Simulation summary

Formula; Symmetry; Case; Theory; Minimum of the magnetic-ion character at the VBM and at the CBM (DMFT, 0 if gapless or if the gap is set by a wide band) [%]
chromium niobium nitride (CrNb11N6); Cm, no. 8; double counting: following, bands: pbesol, kelvin: 600; PBEsol+DMFT at 600 K; 0.00
cobalt germanide (Co8Ge); R-3, no. 148; double counting: fixed, bands: r2scan, kelvin: 600; r²SCAN+DMFT at 600 K with a fixed double counting; 0.00
Co2Pd3Zn4; P-3m1; -; r²SCAN+DMFT at 600 K with a fixed double counting; 0.00
MnB; Cmcm; j: 0.6, double counting: fixed, bands: r2scan, kelvin: 600; r²SCAN+DMFT at 600 K with J = 0.6 eV and a fixed double counting; 0.00